[r2SCAN+rVV10] K2ZrI2Cl4 (I4/mmm): energy offset between the first and second valence bands = 0.00 eV
[r2SCANh] Cu2SiSe3 (Cc): static dielectric constant = 10
[PET-MAD-S 1.6 (machine-learned potential)] PbSn4Te5 (C2/m): volume per atom = 33 Å³/atom
[r2SCAN] Pb6HgSTe6 (R3m) (remark: without LO-TO splitting): highest-frequency Γ mode without LO–TO splitting = 186 cm^-1